Computed values

We ran HSE06 on a hafnium dopant on a gallium site adjacent to interstitial oxygen in monoclinic gallium oxide and found that its binding energy E_b (energy cost of separating the pair) for (Hf_Ga–O_i) (q = +2) from Hf_Ga (q = +1) + O_i (q = +1) is -0.18 eV, its binding energy E_b (energy cost of separating the pair) for (Hf_Ga–O_i) (q = +1) from Hf_Ga (q = +1) + O_i (q = 0) is 0.39 eV and its binding energy E_b (energy cost of separating the pair) for (Hf_Ga–O_i) (q = -1) from Hf_Ga (q = +1) + O_i (q = -2) is 2.10 eV. We ran HSE06 on Zn on Sn's site next to Zn on Sn's site in rutile SnO2 in P42/mnm (remark: the host may rearrange around Zn_Sn–Zn_Sn(+2); the host may rearrange around Zn_Sn(+2)) and found that its binding energy E_b (energy cost of separating the pair) for Fermi energy at the valence band edge is 1.05 eV. When a silicon dopant on a hafnium site adjacent to a zirconium dopant on a hafnium site in ferroelectric orthorhombic hafnium oxide is calculated with HSE06, the binding energy E_b (energy cost of separating the pair) for Fermi level at the host's own trapped hole's level is 0.02 eV, the binding energy E_b (energy cost of separating the pair) for Fermi energy at mid-gap is 0.02 eV, the binding energy E_b (energy cost of separating the pair) for Fermi energy at the conduction band edge is -0.37 eV and the binding energy E_b (energy cost of separating the pair) for neutral defects is 0.02 eV. When a zinc antisite on the gallium site adjacent to a hydrogen interstitial in IGZO in P2/m (atomically ordered alloy) is calculated with HSE06, the binding energy E_b (energy cost of separating the pair) for Fermi energy at the valence band edge is 0.07 eV, the binding energy E_b (energy cost of separating the pair) for Fermi energy at mid-gap is 0.61 eV, the binding energy E_b (energy cost of separating the pair) for Fermi energy at the conduction band edge is 0.61 eV and the binding energy E_b (energy cost of separating the pair) for neutral defects is 2.99 eV. We ran HSE06 on Al on Si's site next to Sn on Si's site in diamond cubic Si in Fd-3m and found that its binding energy E_b (energy cost of separating the pair) for Fermi energy at mid-gap is -0.07 eV and its binding energy E_b (energy cost of separating the pair) for Fermi energy at the conduction band edge is -0.07 eV. When Mg on In's site next to Si on In's site in bixbyite In2O3 in Ia-3 is calculated with PBE0 (remark: the host may rearrange around Mg_In–Si_In(+2); the host may rearrange around Mg_In(+1)), the binding energy E_b (energy cost of separating the pair) for (Mg_In–Si_In) (q = +2) from Mg_In (q = +1) + Si_In (q = +1) is 0.84 eV. When F on O's site next to Si on Y's site in cubic Y2O3 in Ia-3 is calculated with HSE06 (remark: some electrons of Si_Y(-2) may be the host's own), the binding energy E_b (energy cost of separating the pair) for Fermi energy at the conduction band edge is 0.71 eV. We ran HSE06 on Al on Si's site next to O on N's site in β-Si3N4 in P63/m (remark: the host may rearrange around Al_Si–O_N(-2); the host may rearrange around O_N(-1)) and found that its binding energy E_b (energy cost of separating the pair) for (Al_Si–O_N) (q = -2) from Al_Si (q = -1) + O_N (q = -1) is -0.24 eV. We ran r2SCAN on Al on Zn's site next to Cl on Se's site in zinc-blende ZnSe in F-43m and found that its binding energy E_b (energy cost of separating the pair) for (Al_Zn–Cl_Se) (q = +2) from Al_Zn (q = +1) + Cl_Se (q = +1) is -0.48 eV. We ran PBE0 on Al on Hf's site next to Si on Hf's site in HfZrO4 in Pc (an ordered alloy) (remark: the host may rearrange around Al_Hf–Si_Hf(+2); the host may rearrange around Al_Hf(+1)) and found that its binding energy E_b (energy cost of separating the pair) for (Al_Hf–Si_Hf) (q = +2) from Al_Hf (q = +1) + Si_Hf (q = +1) is 0.64 eV. We ran r2SCAN on Ca on Al's site next to Zn on Al's site in wurtzite AlN in P63mc and found that its binding energy E_b (energy cost of separating the pair) for (Ca_Al–Zn_Al) (q = +1) from Ca_Al (q = +1) + Zn_Al (q = 0) is 0.30 eV, its binding energy E_b (energy cost of separating the pair) for (Ca_Al–Zn_Al) (q = 0) from Ca_Al (q = 0) + Zn_Al (q = 0) is 0.36 eV, its binding energy E_b (energy cost of separating the pair) for (Ca_Al–Zn_Al) (q = -1) from Ca_Al (q = 0) + Zn_Al (q = -1) is 0.43 eV and its binding energy E_b (energy cost of separating the pair) for (Ca_Al–Zn_Al) (q = -2) from Ca_Al (q = -1) + Zn_Al (q = -1) is -0.54 eV. When Si on La's site next to a vacancy of La in hexagonal La2O3 in P-3m1 is calculated with HSE06 (remark: the host may rearrange around Si_La–v_La(+1); Si_La–v_La can rearrange into a lower defect; the host may rearrange around v_La(0)), the binding energy E_b (energy cost of separating the pair) for Fermi level at the host's own trapped hole's level is 0.65 eV.